{"compound": "R-3c LaCuO3(01-12) on P4mm BaTiO3(110)", "method": "r²SCAN+rVV10", "shortest film–substrate distance [Å]": 1.90, "interfacial dipole shift [eV]": -2.82}
{"compound": "Fd-3m ZrW2(111) on P-6m2 InSe(0001)", "method": "r²SCAN+rVV10", "shortest film–substrate distance [Å]": 2.54, "interfacial dipole shift [eV]": -1.61}
{"compound": "Pm-3m ThTe(110) on P63/mmc CuScO2(11-20)", "method": "r²SCAN+rVV10", "shortest film–substrate distance [Å]": 2.46, "interfacial dipole shift [eV]": 0.769}
{"compound": "P63/mmc Ti3Al(0001) on R-3 CrI3(0001)", "method": "r²SCAN+rVV10", "shortest film–substrate distance [Å]": 2.78, "interfacial dipole shift [eV]": -1.05}
{"compound": "Fm-3m Pt(111) on C2/c Nb2O5(100)", "method": "r²SCAN+rVV10", "shortest film–substrate distance [Å]": 2.09, "interfacial dipole shift [eV]": 0.300}
{"compound": "Immm Nb3B4(001) on F-43m BP(110)", "method": "r²SCAN+rVV10", "shortest film–substrate distance [Å]": 2.23, "interfacial dipole shift [eV]": -1.63}
{"compound": "cubic PtAl(110)/skutterudite IrSb3(110)", "method": "r²SCAN+rVV10", "shortest film–substrate distance [Å]": 2.42}
{"compound": "hexagonal Co(10-10)/tetragonal K2HgO2(001)", "method": "r²SCAN+rVV10", "shortest film–substrate distance [Å]": 1.85, "interfacial dipole shift [eV]": 2.57}
{"compound": "orthorhombic CaAg(010)/monoclinic Y2SiO5(11-1)", "method": "r²SCAN+rVV10", "shortest film–substrate distance [Å]": 2.21, "interfacial dipole shift [eV]": 1.07}
{"compound": "hexagonal Ti2AlC(0001)/hexagonal BN(0001)", "method": "r²SCAN+rVV10", "shortest film–substrate distance [Å]": 2.19, "interfacial dipole shift [eV]": 1.81}
{"compound": "Pm-3m ZrRh3(100) on C2/m Sc2Si2O7(110)", "method": "r²SCAN+rVV10", "shortest film–substrate distance [Å]": 2.15, "interfacial dipole shift [eV]": 0.69}
{"compound": "cubic CoSi2(111)/thortveitite-type In2Si2O7(110)", "method": "r²SCAN+rVV10", "shortest film–substrate distance [Å]": 1.72, "interfacial dipole shift [eV]": 0.95}